With r2SCAN with HSE06 band edges, we obtain for the point defect V_O in Ba2Ca(BO3)2 (C2/m, monoclinic) (8j site at (0.02, 0.28, 0.27)) a charge-state transition level (2+/1+) referenced to the VBM of 2.77 eV, a charge-state transition level (2+/1+) under the CBM of 3.12 eV, a charge-state transition level (1+/0) referenced to the VBM of 3.35 eV, a donor ionization energy (1+/0) of 2.54 eV, an acceptor ionization energy (0/1-) of 5.51 eV and a charge-state transition level (0/1-) under the CBM of 0.39 eV.
Calculations on interstitial H in zircon-type ScVO4 (I41/amd) with HSE (remark: further charges may be stable) yield a charge-state transition level (1+/0) referenced to the VBM of 3.10 eV and a donor ionization energy (1+/0) of 1.15 eV.
With r2SCAN with HSE06 band edges, we obtain for the point defect V_Ga in ordered Sc0.25Ga0.75N (Cm, monoclinic) (site 2a: 0.5 0 0.49) (remark: further charges may be stable) a charge-state transition level (1-/2-) referenced to the VBM of 1.81 eV, a charge-state transition level (1-/2-) under the CBM of 1.57 eV, a charge-state transition level (2-/3-) referenced to the VBM of 2.14 eV and a charge-state transition level (2-/3-) under the CBM of 1.25 eV.
With HSE, we obtain for the point defect V_As in ordered CdSiAs0.5P1.5 (C2, monoclinic) a charge-state transition level (3+/2+) referenced to the VBM of 0.24 eV, a charge-state transition level (3+/2+) under the CBM of 1.67 eV, a charge-state transition level (2+/1+) referenced to the VBM of 0.32 eV, a charge-state transition level (2+/1+) under the CBM of 1.59 eV, a charge-state transition level (1+/0) referenced to the VBM of 0.67 eV and a donor ionization energy (1+/0) of 1.24 eV.
With r2SCAN with HSE06 band edges, we obtain for the point defect N_S in Ag2CdSiS4 (Pmn2_1, orthorhombic) (site 2a: 0 0.39 0.87) an acceptor ionization energy (0/1-) of 0.72 eV and a charge-state transition level (0/1-) under the CBM of 1.48 eV.
With HSE, we obtain for the point defect Pm_Ca in ilmenite-type calcium stannate (remark: further charges may be stable; 4f levels left out) a charge-state transition level (1+/0) referenced to the VBM of 4.74 eV and a donor ionization energy (1+/0) of 0.05 eV.
With HSE, we obtain for the point defect N_Se in zirconium triselenide (P2_1/m, monoclinic) (Wyckoff 2e, x = 0.61, y = 0.25, z = 0.83) a charge-state transition level (1+/0) referenced to the VBM of 0.04 eV, a donor ionization energy (1+/0) of 1.00 eV, an acceptor ionization energy (0/1-) of 0.46 eV and a charge-state transition level (0/1-) under the CBM of 0.58 eV.
With HSE, we obtain for W on Nb's site in Li4Ta3NbO12 (R3) a charge-state transition level (1+/0) referenced to the VBM of 4.04 eV, a donor ionization energy (1+/0) of 1.15 eV, an acceptor ionization energy (0/1-) of 4.39 eV and a charge-state transition level (0/1-) under the CBM of 0.79 eV.
Calculations on the point defect Ge_N in Ca4GeN4 (P2_1/c, monoclinic) (Wyckoff 4e, x = 0.4, y = 0.52, z = 0.61) with DD-RSH-CAM (remark: further charges may be stable) yield a charge-state transition level (3+/2+) referenced to the VBM of 0.44 eV, a charge-state transition level (3+/2+) under the CBM of 2.46 eV, a charge-state transition level (2+/1+) referenced to the VBM of 0.95 eV, a charge-state transition level (2+/1+) under the CBM of 1.95 eV, a charge-state transition level (1+/0) referenced to the VBM of 1.53 eV and a donor ionization energy (1+/0) of 1.37 eV.
Calculations on Al on Zn's site in MgZnSe2 (Pmn21) with r2SCAN+rVV10 with HSE06 band edges yield a charge-state transition level (1+/0) referenced to the VBM of 2.94 eV and a donor ionization energy (1+/0) of 0.04 eV.
Calculations on Mg on Cu's site in Cu2InGaTe2Se2 (C2) (site 2b at 0 0.27 0.5) with r2SCAN+rVV10 with HSE06 band edges yield a charge-state transition level (1+/0) referenced to the VBM of 0.97 eV and a donor ionization energy (1+/0) of 0.01 eV.
Calculations on the point defect Cd_Ag in CsAgCl2 (Cmcm, orthorhombic) with DD-RSH-CAM yield a charge-state transition level (1+/1-) referenced to the VBM of 4.52 eV and a charge-state transition level (1+/1-) under the CBM of 1.23 eV.
With r2SCAN with HSE06 band edges, we obtain for the point defect Al_Zn in AgZn2GaO4 (I-42m, tetragonal) (remark: further charges may be stable) a charge-state transition level (1+/0) referenced to the VBM of 1.62 eV and a donor ionization energy (1+/0) of 0.03 eV.
Calculations on Ge_Si–Cu_i in diamond cubic silicon (Fd-3m, cubic) with r²SCAN yield a charge-state transition level (1+/0) referenced to the VBM of 0.67 eV.
With DD-RSH-CAM, we obtain for the point defect P_Se in lanthanum diselenide (P2_1/c, monoclinic) (Wyckoff 4e, x = 0.5, y = 0.68, z = 0.38) an acceptor ionization energy (0/1-) of 0.00 eV and a charge-state transition level (0/1-) under the CBM of 0.58 eV.
With r2SCAN with HSE06 band edges, we obtain for the point defect O_As in loellingite iron diarsenide a charge-state transition level (1+/0) referenced to the VBM of 0.92 eV and a donor ionization energy (1+/0) of 0.39 eV.
Calculations on the point defect Al_Zn in cubic zinc indium sulfide (Fd-3m, cubic) with HSE yield a charge-state transition level (1+/0) referenced to the VBM of 2.35 eV and a donor ionization energy (1+/0) of 0.01 eV.
Calculations on the point defect Lu_Nb in lutetium niobate (P2/c, monoclinic) with r2SCAN with HSE06 band edges yield an acceptor ionization energy (0/1-) of 1.16 eV, a charge-state transition level (0/1-) under the CBM of 3.82 eV, a charge-state transition level (1-/2-) referenced to the VBM of 1.30 eV and a charge-state transition level (1-/2-) under the CBM of 3.67 eV.
Calculations on the point defect Y_Cd in cadmium sulfide (P6_3mc, hexagonal) (2b site (1/3, 2/3, 0.17)) with DD-RSH-CAM yield a charge-state transition level (1+/0) referenced to the VBM of 2.72 eV and a donor ionization energy (1+/0) of 0.03 eV.
With r2SCAN+rVV10 with HSE06 band edges, we obtain for the point defect V_P in AgIn3P2Se2 (P-4m2, tetragonal) (remark: further charges may be stable) a charge-state transition level (1+/1-) referenced to the VBM of 0.65 eV and a charge-state transition level (1+/1-) under the CBM of 0.29 eV.
With HSE, we obtain for Nb_Sn–Zn_Sn in rutile tin dioxide a charge-state transition level (1+/0) referenced to the VBM of 0.42 eV, a donor ionization energy (1+/0) of 2.42 eV, an acceptor ionization energy (0/1-) of 0.89 eV and a charge-state transition level (0/1-) under the CBM of 1.96 eV.
With r2SCAN with HSE06 band edges, we obtain for the point defect Hg_Ag in AgCuHgSiSe4 (I-4, tetragonal) (remark: further charges may be stable) a charge-state transition level (1+/0) referenced to the VBM of 0.84 eV and a donor ionization energy (1+/0) of 0.01 eV.
Calculations on the point defect Y_W in tungsten trioxide (P2_1/c, monoclinic) with HSE yield a charge-state transition level (2+/1+) referenced to the VBM of 0.74 eV, a charge-state transition level (2+/1+) under the CBM of 2.32 eV, a charge-state transition level (1+/0) referenced to the VBM of 0.88 eV and a donor ionization energy (1+/0) of 2.19 eV.
With HSE, we obtain for the point defect As_S in AgScP2S6 (P-31c, trigonal) a charge-state transition level (1+/0) referenced to the VBM of 0.41 eV, a donor ionization energy (1+/0) of 2.55 eV, an acceptor ionization energy (0/1-) of 1.38 eV and a charge-state transition level (0/1-) under the CBM of 1.59 eV.